{"formula": "monazite-type LaVO4", "case": "substitutional magnesium impurity at the lanthanum site, in the growth that favours it most", "xc": "r²SCAN with HSE06 band edges", "midgap formation energy [eV]": 1.67}
{"formula": "N-wollastonite (YSiO2N)", "sg": "C2/c, no. 15", "case": "substitutional fluorine impurity at the oxygen site, site 8f at 0.14 0.15 0.2, in the growth that favours it most", "xc": "r²SCAN with HSE06 band edges", "remark": "further charges may be stable; By its imaginary polar vibration the perfect crystal would distort at 0 K, and these numbers are for the undistorted form", "midgap formation energy [eV]": 0.38}
{"formula": "tetragonal MgHgZn2S4", "sg": "I-42m, no. 121", "case": "antisite zinc on the mercury sublattice, in the growth that favours it most", "xc": "r²SCAN with HSE06 band edges", "midgap formation energy [eV]": -0.03}
{"formula": "La2O2Te", "sg": "I4/mmm", "case": "interstitial La, in the growth that favours it most", "xc": "r²SCAN with HSE06 band edges", "remark": "further charges may be stable", "midgap formation energy [eV]": 4.64}
{"formula": "monoclinic Ba5SnTe6", "sg": "C2/m, no. 12", "case": "tellurium vacancy defect, site 4i at 0.26 0 0.74, in the growth that favours it most", "xc": "r²SCAN+rVV10 with HSE06 band edges", "remark": "further charges may be stable", "midgap formation energy [eV]": 2.37}
{"formula": "rhombohedral K2Ge(IO3)6", "sg": "R-3, no. 148", "case": "substitutional promethium impurity at the potassium site, in equilibrium with the phases into which the crystal would decompose", "xc": "r²SCAN with HSE06 band edges", "remark": "further charges may be stable", "midgap formation energy [eV]": 2.50}
{"formula": "rhombohedral BiSiSe3", "sg": "R-3, no. 148", "case": "substitutional antimony impurity at the selenium site, in the growth that favours it most", "xc": "r²SCAN+rVV10 with HSE06 band edges", "remark": "further charges may be stable", "midgap formation energy [eV]": 0.36}
{"formula": "rhombohedral YOF", "sg": "R-3m", "case": "S on F's site, in the growth that favours it most", "xc": "r²SCAN with HSE06 band edges", "remark": "further charges may be stable", "midgap formation energy [eV]": 2.52}
{"formula": "tetragonal MgZnTe2", "sg": "I-42d, no. 122", "case": "tellurium vacancy defect, in the growth that favours it most", "xc": "r²SCAN+rVV10 with HSE06 band edges", "remark": "further charges may be stable", "midgap formation energy [eV]": 2.79}
{"formula": "monoclinic RbIn5S8", "sg": "C2/m, no. 12", "case": "rubidium vacancy defect, in the growth that favours it most", "xc": "r²SCAN with HSE06 band edges", "remark": "further charges may be stable", "midgap formation energy [eV]": 0.36}
{"formula": "orthorhombic V2O5", "sg": "Pnma, no. 62", "case": "interstitial hydrogen atom, in equilibrium with the phases into which the crystal would decompose", "xc": "r²SCAN+rVV10 with HSE06 band edges", "midgap formation energy [eV]": -0.63}
{"formula": "tetragonal MgBeS2", "sg": "I-42d, no. 122", "case": "substitutional aluminum impurity at the magnesium site, in the growth that favours it most", "xc": "r²SCAN with HSE06 band edges", "remark": "further charges may be stable", "midgap formation energy [eV]": -0.48}
{"formula": "InAs", "case": "substitutional tellurium impurity at the arsenic site, in the growth that favours it most", "xc": "r²SCAN+rVV10 with HSE06 band edges", "midgap formation energy [eV]": -0.22}
{"formula": "trigonal AlSiO3", "sg": "P-31m, no. 162", "case": "substitutional carbon impurity at the oxygen site, in the growth that favours it most", "xc": "r²SCAN with HSE06 band edges", "midgap formation energy [eV]": 4.43}
{"formula": "monoclinic SrGa2Ge2O8", "sg": "P21/c, no. 14", "case": "germanium vacancy defect, site 4e at 0.44 0.7 0.06, in the growth that favours it most", "xc": "r²SCAN with HSE06 band edges", "remark": "further charges may be stable", "midgap formation energy [eV]": 5.88}
{"formula": "Tl3Cu3Ta2S8", "sg": "C2", "case": "interstitial S, in the growth that favours it most", "xc": "r²SCAN+rVV10 with HSE06 band edges", "remark": "further charges may be stable", "midgap formation energy [eV]": 0.64}